Simulation summary

* PdRh$_{2}$ (No. 164): LDA unit-cell volume 40.69 Å³, number of formula units Z 1
* V3P (P42/n): r2SCAN unit-cell volume 407.4 Å³, number of atoms in the cell 32
* LaZr$_{4}$Se$_{8}$ (No. 166): r2SCAN unit cell volume (hexagonal axes, Z = 3) 1060 Å³, volume per atom 27.19 Å³
* ZrNbRu$_{2}$ (No. 123): optB88-vdW conventional cell volume 66.66 Å³, number of formula units Z 1
* cubic antiperovskite Sr$_{3}$NP: PBEsol conventional cell volume 126.1 Å³, number of atoms in the cell 5
* CuTa2WS6 (P6322): PBE cell volume V 354.0 Å³, number of formula units Z 2
* Ga2S3 (R-3c): PBE conventional cell volume (hexagonal axes, 30 atoms) 565.3 Å³
* AlVC$_{2}$ (No. 156): PBE cell volume V (8 atoms) 91.23 Å³
* GdPtCu$_{3}$Be (No. 160): r2SCAN cell volume V (hexagonal axes) 251.1 Å³, number of atoms in the cell 18
* Al$_{2}$Si$_{4}$O$_{9}$F$_{4}$ (No. 5): r2SCAN cell volume V (Z = 2) 466.6 Å³
* Ce$_{6}$PaO$_{12}$ (No. 148): r2SCAN unit cell volume (hexagonal axes, Z = 3) 905.7 Å³
* ordered GeSe$_{0.25}$Te$_{0.75}$ (No. 123): rSCAN unit cell volume 206.0 Å³, number of atoms in the cell 8